Calculated properties

crystal  symmetry  system  functional  energy of the lowest unoccupied surface state below the CBM [eV]  mean of the two principal surface stresses (tension positive) [N/m]
(110) barium nickel tetrafluoride surface  No. 36  outermost layer F, subsurface Ni  r2SCAN+U  1.00  0.7
(11-1) Al₂Ge₂O₇ surface  No. 15  outermost layer 2 O, subsurface AlO  r²SCAN  0.18  2.4